DFT results

With r2SCAN with HSE06 band edges, we obtain for Cd_Si in β-Si3N4 (in the growth that favours it most) a formation energy (charge -1, Fermi level at VBM) of 8.29 eV and a formation energy (charge -2, Fermi level at VBM) of 9.96 eV.
Calculations on Pr_La in SrLaGaO4 (strontium lanthanum gallium oxide) in I4mm, tetragonal (in the growth that favours it most) with r2SCAN with HSE06 band edges (remark: further charges may be stable) yield a formation energy (charge 0, Fermi level at VBM) of -0.07 eV.
Calculations on Mg_Ga in MgGa2SiAs4 in I-42m, tetragonal (in the growth that favours it most) with r2SCAN with HSE06 band edges yield a formation energy (charge 0, Fermi level at VBM) of 0.99 eV and a formation energy (charge -1, Fermi level at VBM) of 1.02 eV.
With r2SCAN with HSE06 band edges, we obtain for Si on O's site in ZrO2 in P42/nmc (in the growth that favours it most) (remark: further charges may be stable) a formation energy (charge +4, Fermi level at VBM) of -11.49 eV, a formation energy (charge +1, Fermi level at VBM) of 2.50 eV, a formation energy (charge 0, Fermi level at VBM) of 7.01 eV, a formation energy (charge -1, Fermi level at VBM) of 11.63 eV and a formation energy (charge -2, Fermi level at VBM) of 15.69 eV.
With r2SCAN with HSE06 band edges, we obtain for F_O in BaSbO2Cl in Cmcm, orthorhombic (in the growth that favours it most) (remark: further charges may be stable) a formation energy (charge +1, Fermi level at VBM) of -0.83 eV, a formation energy (charge 0, Fermi level at VBM) of 2.04 eV and a formation energy (charge -1, Fermi level at VBM) of 4.62 eV.
With r2SCAN with HSE06 band edges, we obtain for V_Bi in CaBi2O4 (calcium bismuth oxide) in C2/m, monoclinic (in the growth that favours it most) a formation energy (charge +1, Fermi level at VBM) of 2.88 eV, a formation energy (charge 0, Fermi level at VBM) of 3.64 eV and a formation energy (charge -3, Fermi level at VBM) of 7.18 eV.
Calculations on V_Cd in CdGa4As4Se in R3m, rhombohedral (in the growth that favours it most) with r2SCAN with HSE06 band edges (remark: further charges may be stable) yield a formation energy (charge -1, Fermi level at VBM) of 1.54 eV and a formation energy (charge -2, Fermi level at VBM) of 2.00 eV.
Calculations on Sb on Se's site in ScSe2 in C2/m (site 4i at 0.46 0 0.79, in the growth that favours it most) with r2SCAN with HSE06 band edges (remark: further charges may be stable) yield a formation energy (charge +3, Fermi level at VBM) of 1.60 eV, a formation energy (charge +1, Fermi level at VBM) of 2.02 eV and a formation energy (charge -1, Fermi level at VBM) of 2.82 eV.
Calculations on P_N in Ca3VN3 (calcium vanadium nitride) in Cmcm, orthorhombic (site 8g at 0.19 0.62 0.25, in the growth that favours it most) with r2SCAN with HSE06 band edges yield a formation energy (charge +1, Fermi level at VBM) of 1.63 eV, a formation energy (charge 0, Fermi level at VBM) of 1.85 eV, a formation energy (charge -1, Fermi level at VBM) of 3.56 eV and a formation energy (charge -2, Fermi level at VBM) of 6.29 eV.
With r2SCAN with HSE06 band edges, we obtain for O_F in Ba2ZnF6 (barium zinc fluoride) in I4/mmm, tetragonal (site 4c at 0 0.5 0, in the growth that favours it most) a formation energy (charge 0, Fermi level at VBM) of 1.98 eV and a formation energy (charge -1, Fermi level at VBM) of 4.49 eV.
With r2SCAN+rVV10 with HSE06 band edges, we obtain for Te on As's site in Ca4As3 in Pbam (site 4g at 0.14 0.86 0, in the growth that favours it most) (remark: further charges may be stable) a formation energy (charge +1, Fermi level at VBM) of -0.45 eV, a formation energy (charge 0, Fermi level at VBM) of 0.41 eV and a formation energy (charge -1, Fermi level at VBM) of 1.56 eV.
With r2SCAN+rVV10 with HSE06 band edges, we obtain for Cl on O's site in Sn3O4 in P21/c (site 4e at 0.23 0.68 0.5, in the growth that favours it most) a formation energy (charge +1, Fermi level at VBM) of -0.01 eV, a formation energy (charge 0, Fermi level at VBM) of 2.08 eV and a formation energy (charge -1, Fermi level at VBM) of 4.46 eV.
With r2SCAN with HSE06 band edges, we obtain for F on S's site in KCuZrS3 in Cmcm (site 8f at 0 0.38 0.55, in the growth that favours it most) (remark: further charges may be stable) a formation energy (charge +1, Fermi level at VBM) of 0.04 eV.
Calculations on F on Se's site in HgBeSe2 in I-42d (in the growth that favours it most) with r2SCAN with HSE06 band edges yield a formation energy (charge +1, Fermi level at VBM) of 0.52 eV, a formation energy (charge -1, Fermi level at VBM) of 2.85 eV, a formation energy (charge -2, Fermi level at VBM) of 5.21 eV and a formation energy (charge -3, Fermi level at VBM) of 7.38 eV.
With r2SCAN with HSE06 band edges, we obtain for V_Mg in alpha-MgAgSb (in the growth that favours it most) a formation energy (charge 0, Fermi level at VBM) of 0.69 eV, a formation energy (charge -1, Fermi level at VBM) of 0.70 eV and a formation energy (charge -2, Fermi level at VBM) of 0.71 eV.
Calculations on Mg on Na's site in KNa2P3O9 in P-1 (site 2i at 0.23 0.93 0.83, in the growth that favours it most) with r2SCAN with HSE06 band edges (remark: further charges may be stable) yield a formation energy (charge +1, Fermi level at VBM) of -3.18 eV.